According to r2SCAN, tetragonal RhNiCu3Al5 (space group P4mm) has a cell volume V of 127.5 Å³ and a number of formula units Z of 1.